Computed values

According to GFN1-xTB (tight binding), beta-gallium sesquioxide (under uniaxial strain of +2% in the [010] direction, other dimensions fixed) has an energy relative to the unstrained structure of 2.954 meV atom⁻¹ and a σ_uniaxial (tensile > 0) of 4.153 GPa.